Computed values

Compound  Symmetry  Method  Vibrational contribution to the entropy at 50 K [J/(mol K)]  Vibrational contribution to the entropy at 100 K [J/(mol K)]  Vibrational contribution to the entropy at 200 K [J/(mol K)]  Vibrational contribution to the entropy at 298 K [J/(mol K)]  Vibrational contribution to the entropy at 600 K [J/(mol K)]  Vibrational contribution to the entropy at 1000 K [J/(mol K)]
Tb2O(SeO3)2  P4_2/ncm, no. 138  r²SCAN  18  65  158  235  400  535
Ag2Sc2ZrS6  P-31m, no. 162  r²SCAN  52  128  263  359  542  681